First-principles data

Task: estimate the optB86b-vdW result for B1 Nb1 W1 (Cmcm).
Answer: conventional cell volume 155.1 Å³ and number of formula units Z 4

Q: What does GGA-PBEsol give for Au1 Ba1 Sc1 Te3 (P21/m)?
A: The unit-cell volume is 355.3 Å³ and the number of atoms in the cell is 12.

Task: estimate the r2SCAN+U result for Cu5Co4AlO10 (R-3m).
Answer: volume of the conventional unit cell (hexagonal axes) 591.6 Å³ and number of atoms in the cell 60

Task: estimate the r2SCAN+rVV10 result for Ga5 In3 Sb8 (P3m1).
Answer: volume of the unit cell 492.1 Å³, number of formula units Z 1 and volume per atom 30.76 Å³